First-principles data

According to PBE, NbN on nitride planes Al·Al·Al·Al·Ga·Al·Al·Ga·Al·Al·Ga·Al on GaN at −2.4% strain, In in channel plane 2 (remark: planes in order from the GaN) has a sheet density of 17.5 10¹²/cm², a mean barrier height of 1.59 eV, a least buckling of a nitride plane of 0.61 Å, a depth of the electron gas of 3.80 Å and a subband splitting of 1.04 eV.